## CaPtGe(5 0 2) surface (P213, #198)
r2SCAN meta-GGA results
remark: perhaps lowered by a distortion
surface energy: 1.02 J/m2

## CuFe2SnC2O4F12(1 1 0) surface (C2/c, #15)
r²SCAN+rVV10 results
remark: may be polar
surface energy: 0.49 J/m2

## TaCoNi(1 0 0) surface (I4mm, #107), t_film = 4.7 Å
DFT (PBEsol) results
surface energy: 3.12 J/m2

## V6Fe7(11-20) surface (R-3m, #166)
r2SCAN meta-GGA results
surface energy: 2.53 J/m2

## Hf5TiN6(1 3 1) surface (C2/m, #12), Hf5TiN6 termination above Hf5TiN6
r2SCAN meta-GGA results
surface energy: 1.62 J/m2

## RbInTe2(3 0 1) surface (I4/mcm, #140)
r²SCAN+rVV10 results
surface energy: 0.36 J/m2

## TmZnAsO(1 0 1) surface (P4/nmm, #129)
r2SCAN meta-GGA results
surface energy: 0.97 J/m2

## Bi2O5(2 1 -1) surface (C2/c, #15)
r²SCAN+rVV10 results
surface energy: 0.65 J/m2

## L12 scandium trialuminide(2 2 1) surface
r2SCAN meta-GGA results
surface energy: 1.50 J/m2

## GdScS3(1 2 1) surface (Pnma, #62), S termination above 2 S, S and S
r2SCAN meta-GGA results
surface energy: 0.72 J/m2

## BaMg2N2(01-12) surface (P-3m1, #164)
r2SCAN meta-GGA results
surface energy: 0.67 J/m2

## ScMo2C2H(0 1 1) surface (Imm2, #44)
r2SCAN meta-GGA results
surface energy: 2.02 J/m2

## Ca3Al2O6 (tricalcium aluminate) (R3c, #161), (01-12)-oriented surface
r2SCAN meta-GGA results
remark: perhaps lowered by a distortion
surface energy: 1.61 J/m2

## MnPd5 (P-62m), (10-11) surface, ending in half a plane of Mn over Pd
r2SCAN meta-GGA results
surface energy: 1.81 J/m2

## MnP-type nickel monosilicide(0 1 1) surface, Si termination above Ni
r2SCAN meta-GGA results
surface energy: 1.73 J/m2

## Sc4NbGe3(3 2 1) surface (I4/mcm, #140)
DFT-LDA results
surface energy: 1.79 J/m2